Simulation summary

## B2 PdMg
GGA-PBEsol results
bulk modulus B: 105 GPa

## FeZn2O3 (space group I-4m2), start: HSE06
G₀W₀@HSE06 results
HSE06+G0W0 band gap: 1.46 eV
minimum direct quasiparticle gap within a single spin channel (G_0W_0, HSE06 starting point): 1.61 eV
exchange splitting of the conduction band minimum from G0W0 on top of HSE06: 0.00 eV
energy separation between spin-up and spin-down valence band maxima from one-shot GW on HSE06: 0.00 eV

## PdMnSi (space group P-62m)
r²SCAN results
net magnetization: 0.00 μB per atom

## Sn2SiSe4 (space group Pc)
r²SCAN results
E_form: -0.45 eV/atom

## fcc palladium, under 6 GPa
GGA-PBEsol results
bulk modulus B: 236 GPa
experiment: Pd (fcc, Fm-3m) at ambient pressure: bulk modulus 180 GPa

## WNa3Cl6 (space group P2_1/c)
r2SCAN+rVV10 results
volumetric mass density: 3.45 g/cm³
energy relative to the most stable decomposition products: 65 meV per atom
energy of cohesion: 3.63 eV/atom

## KBCN (space group Ima2)
r2SCAN+rVV10 results
cell volume per atom: 17.9 Å³ per atom

## Dy3Si2O6Cl5 (space group C2/m)
r2SCAN+rVV10 results
shear modulus of elasticity: 31 GPa
modulus of elasticity in tension: 79 GPa